Simulation summary

Compound, Space group, Functional, Calculated least direct gap [eV]
In2TeSe2, Cc, HSE06, 1.50